{"compound": "Al₇Lu₂Mg", "space_group": "P-4m2", "method": "PBEsol", "volume of the unit cell (10 atoms) [Å³]": 196.0, "volume per atom [Å³]": 19.60}
{"compound": "Y6Pt3AlGa2", "space_group": "C2", "method": "HSE06", "unit cell volume [Å³]": 554.4, "number of atoms in the cell": 24}
{"compound": "Cd₃AgPt₃Co", "space_group": "P4mm", "method": "PBE", "unit-cell volume [Å³]": 137.1, "number of atoms in the cell": 8, "volume per atom [Å³]": 17.13}
{"compound": "RbBiF6", "space_group": "R-3", "method": "PBE0", "conventional cell volume (hexagonal axes, 24 atoms) [Å³]": 441.4, "volume per atom [Å³]": 18.39}
{"compound": "ZrS3", "space_group": "P21/m", "method": "r²SCAN", "cell volume [Å³]": 173.5, "number of atoms in the cell": 8}
{"compound": "Pb₂C", "space_group": "Fm-3m", "method": "optB86b-vdW", "volume of the conventional unit cell (12 atoms) [Å³]": 279.6, "volume per atom [Å³]": 23.30}
{"compound": "Al₆Ga₂Ru", "space_group": "P-62m", "method": "HSE06", "conventional cell volume [Å³]": 143.6, "number of formula units Z": 1, "volume per atom [Å³]": 15.96}
{"compound": "RuFeTa₆", "space_group": "C2/m", "method": "HSE06", "unit cell volume [Å³]": 524.1, "number of formula units Z": 4}
{"compound": "Ni₃Rb₂Se₄", "space_group": "Fddd", "method": "HSE06", "volume of the conventional unit cell [Å³]": 1846, "number of atoms in the cell": 72}
{"compound": "SrNaP", "space_group": "P-62m", "method": "r2SCAN+rVV10", "volume of the conventional unit cell (9 atoms) [Å³]": 225.5}
{"compound": "Ni₂BaP₂", "space_group": "I4/mmm", "method": "PBE", "cell volume (10 atoms) [Å³]": 187.1, "volume per atom [Å³]": 18.71}
{"compound": "xenotime thulium phosphate", "method": "AM05", "cell volume [Å³]": 276.2, "number of atoms in the cell": 24}
{"compound": "YLuO₃", "space_group": "P3m1", "method": "PBE", "unit cell volume [Å³]": 66.95, "number of atoms in the cell": 5}
{"compound": "KBSe₄", "space_group": "C2/c", "method": "r2SCAN+rVV10", "volume of the unit cell [Å³]": 658.6, "number of atoms in the cell": 24, "volume per atom [Å³]": 27.44}
{"compound": "SnHfO₄", "space_group": "I4₁md", "method": "r²SCAN", "volume of the conventional unit cell (24 atoms) [Å³]": 296.6}
{"compound": "TlTaO3", "space_group": "Pm-3m", "method": "r2SCANh", "conventional cell volume (Z = 1) [Å³]": 65.70}